Calculated properties

[r²SCAN+U] CoSO4 (I-4): electron density of states mass = 23 m_e, effective density of conduction states at 300 K = 2.8e+21 per cm³, distance to the next conduction band of its spin = 0.00 eV, hole mass = 3.8 m_e, hole density of states mass = 3.3 m_e, effective density of valence states at 300 K = 1.5e+20 per cm³
[r2SCAN] CuMgPdO4 (Imma): electron density of states mass = 0.62 m_e, effective density of conduction states at 300 K = 1.2e+19 per cm³, distance to the next conduction band of its spin = 0.10 eV, hole mass = 5.3 m_e, hole density of states mass = 7.2 m_e, effective density of valence states at 300 K = 4.8e+20 per cm³